First-principles data

Calculations on In4CuPd2 (space group R-3m, rhombohedral) with r2SCAN yield a cell volume V (hexagonal axes, 21 atoms) of 433.9 Å³.

With MS2, we obtain for LaYSeTe (space group R3m) a cell volume V (hexagonal axes, 12 atoms) of 339.1 Å³.